{"formula": "Sn2GeTeSe3", "sg": "P1, no. 1", "case": "P1 ordered phase, 46% dissimilar pairs", "xc": "HSE", "remark": "doubtful: it includes the strain energy of another functional's geometry", "ΔE vs. Cm order [meV atom⁻¹]": -11.19}